PbSnNb2O6 in P4/mmm was studied in MACE-MPA-0 (machine-learned potential), where its volume of the conventional unit cell equals 139.4 Å³ and its number of atoms in the cell equals 10.

Within r2SCAN+rVV10, KNaIrO4 in C2/c, monoclinic is found to have a unit-cell volume (Z = 4) of 407.1 Å³ and a volume per atom of 14.54 Å³.

Sr2Ca2P2S in I4/mmm was studied in PET-OMat-S (machine-learned potential), where its unit-cell volume equals 412.0 Å³ and its number of formula units Z equals 2.

barium lithium fluoride (LiBaF3) in Pm-3m, cubic was studied in r2SCAN, where its cell volume V equals 63.15 Å³ and its number of formula units Z equals 1.

Within SCAN+rVV10, BeLi2Br4 in I-42m, tetragonal is found to have a unit cell volume (14 atoms) of 353.5 Å³.

Within r2SCAN+U, WSb3(PO4)6 in R3, rhombohedral is found to have a cell volume (hexagonal axes, Z = 3) of 1445 Å³ and a volume per atom of 14.17 Å³.

MnSi(BO3)2 in R-3, rhombohedral was studied in r2SCAN+U, where its unit-cell volume (hexagonal axes) equals 260.1 Å³ and its number of formula units Z equals 3.

Within LDA, TiZn2Ga in P4/mmm, tetragonal is found to have a conventional cell volume (4 atoms) of 55.74 Å³.

TiNbPb2As2 in P4mm was studied in r2SCAN, where its conventional cell volume (6 atoms) equals 128.7 Å³ and its volume per atom equals 21.45 Å³.

Bi3SbTe6 in Pm, monoclinic was studied in GFN1-xTB (tight binding), where its volume of the conventional unit cell equals 303.9 Å³, its number of atoms in the cell equals 10 and its volume per atom equals 30.39 Å³.

Within PBEsol, Na2HfAs2 in P-3m1, trigonal is found to have a cell volume of 112.8 Å³, a number of atoms in the cell of 5 and a volume per atom of 22.57 Å³.

Mg6Zn3HgS2Te8 in Cm was studied in PBEsol, where its unit-cell volume equals 1186 Å³ and its number of formula units Z equals 2.

Within r2SCAN, Ti2TaNi in P4/mmm, tetragonal is found to have a volume of the unit cell of 62.08 Å³ and a number of formula units Z of 1.

Within LDA, ScTiIrGa in P4mm, tetragonal is found to have a cell volume of 63.06 Å³, a number of formula units Z of 1 and a volume per atom of 15.77 Å³.

Sr3Pb5TeBr14 in Imm2, orthorhombic was studied in HSE06+D3, where its unit-cell volume (46 atoms) equals 1375 Å³ and its volume per atom equals 29.90 Å³.

Within RPBE, empressite (AgTe) (remark: it relaxed far from the starting structure) is found to have a volume of the conventional unit cell (Z = 16) of 933.1 Å³ and a volume per atom of 29.16 Å³.

RbZn3RhSe5 in R3m, rhombohedral was studied in HSE06, where its unit cell volume (hexagonal axes) equals 704.4 Å³ and its number of formula units Z equals 3.

Within r2SCAN, Ag2Ga2TeS3 in C2, monoclinic is found to have a unit cell volume of 376.7 Å³ and a number of atoms in the cell of 16.

Within SevenNet-0 (machine-learned potential), BeMnS2 in I-42d, tetragonal is found to have a cell volume of 282.4 Å³, a number of formula units Z of 4 and a volume per atom of 17.65 Å³.

Within PBEsol, cubic argentous oxide is found to have a volume of the unit cell of 104.3 Å³, a number of atoms in the cell of 6 and a volume per atom of 17.38 Å³.

Within HSE12, BaAuAs in P-6m2, hexagonal is found to have a conventional cell volume (Z = 1) of 82.39 Å³ and a volume per atom of 27.46 Å³.

Ta2ZrC3 in P4/nmm, tetragonal was studied in r2SCAN, where its volume of the unit cell equals 140.4 Å³ and its number of formula units Z equals 2.

Within PBEsol, Ni3Fe in I4/mmm, tetragonal is found to have a cell volume (8 atoms) of 84.71 Å³ and a volume per atom of 10.59 Å³.

CdHgSSe in R3m, rhombohedral was studied in HSE06, where its volume of the unit cell (hexagonal axes) equals 660.0 Å³ and its number of formula units Z equals 6.

Within revTPSS, LaCOB (Ca4LaO(BO3)3) in Cm, monoclinic is found to have a volume of the unit cell of 468.0 Å³ and a number of formula units Z of 2.

Within r2SCAN, Li2CrO3 in C2/m, monoclinic is found to have a unit cell volume of 200.2 Å³ and a number of formula units Z of 4.

Within BLYP, NaAg3ZrSe2S2 in Cmm2, orthorhombic is found to have a unit cell volume of 524.8 Å³ and a number of formula units Z of 2.

lead aluminate (PbAl2O4) in Ama2, orthorhombic was studied in r2SCAN, where its volume of the conventional unit cell equals 398.4 Å³ and its number of atoms in the cell equals 28.

MgZn2O3 in I-4m2 was studied in r2SCAN, where its unit-cell volume (12 atoms) equals 142.0 Å³.

Within PBEsol, C15 CaAl2 in Fd-3m, cubic is found to have a unit cell volume of 503.6 Å³ and a number of formula units Z of 8.

Cu4SiCO6 in C2 was studied in RPBE, where its unit cell volume (24 atoms) equals 366.2 Å³ and its volume per atom equals 15.26 Å³.

Ta2Co3Rh3 in Pmmm, orthorhombic was studied in r2SCAN, where its volume of the unit cell (Z = 1) equals 107.4 Å³.